DFT results

Formula; Space group; Method; Unit cell volume (36 atoms) [Å³]
NaSe₄Ta₂₅Te₆; P4; r²SCAN+rVV10; 759.2